Computed values

According to r2SCAN+rVV10, PdAlTe4 [#12] has an exfoliation energy of the unrelaxed monolayer of 44.0 meV/Å², an interlayer spacing in the crystal of 5.50 Å and a minimum interlayer atom–atom distance of 3.41 Å.